Computed values

formula  space group  theory  remark  result
Rb6AlSb3  #11  HSE06 + spin-orbit coupling  -  thermoelectric power of the undoped crystal at 600 K with density-of-states scattering -750 uV/K; thermoelectric power of the undoped crystal at 900 K with density-of-states scattering -499 uV/K
YPt2B  #180  r2SCAN + spin-orbit coupling  The undoped crystal's own electrons and holes change the coefficient by 10 μV/K or more up to 10²¹ per cm³ at 300 K, up to 10²¹ at 600 K and up to 10²¹ at 900 K, and the second set's often at heavier doping and lower temperature too. Those values, of which some even have their sign reversed, hang on the overlap, and on giving electrons and holes the same relaxation time. r2SCAN can close a real gap. HSE06 gives these bands no gap  thermoelectric power of the undoped crystal at room temperature with density-of-states scattering -51 uV/K; thermoelectric power of the undoped crystal at 600 K with density-of-states scattering -68 uV/K; thermoelectric power of the undoped crystal at 900 K with density-of-states scattering -67 uV/K
Sb2TeSe2  R-3m  r2SCAN + spin-orbit coupling  The undoped crystal's own electrons and holes change the coefficient by 10 μV/K or more up to 10¹⁹ per cm³ at 600 K and up to 10²⁰ at 900 K, and the second set's often at heavier doping and lower temperature too. Those values, of which some even have their sign reversed, hang on the gap, and on giving electrons and holes the same relaxation time. r2SCAN usually makes a gap too narrow. HSE06 gives these bands a gap of 0.50 eV  thermoelectric power of the undoped crystal at room temperature with density-of-states scattering -322 uV/K; thermoelectric power of the undoped crystal at 600 K with density-of-states scattering -200 uV/K; thermoelectric power of the undoped crystal at 900 K with density-of-states scattering -136 uV/K
ordered HgTe0.25Se0.5S0.25  #121  r2SCAN + spin-orbit coupling  The undoped crystal's own electrons and holes change the coefficient by 10 μV/K or more up to 10¹⁹ per cm³ at 300 K, up to 10²⁰ at 600 K and up to 10²⁰ at 900 K, and the second set's often at heavier doping and lower temperature too. Those values, of which some even have their sign reversed, hang on the gap, and on giving electrons and holes the same relaxation time. r2SCAN usually makes a gap too narrow. HSE06 gives these bands a gap of 0.03 eV  thermoelectric power of the undoped crystal at room temperature with density-of-states scattering -110 uV/K; thermoelectric power of the undoped crystal at 600 K with density-of-states scattering -87 uV/K; thermoelectric power of the undoped crystal at 900 K with density-of-states scattering -75 uV/K